According to PBEsol+DMFT, NbS2 (P42/mnm, tetragonal) (at 2.5 GPa) has a Sommerfeld coefficient γ of 3.927 mJ/(mol K²). Experiment gives NbS2 (phase not stated) at ambient pressure a Sommerfeld coefficient of 10.71 mJ/(mol K²).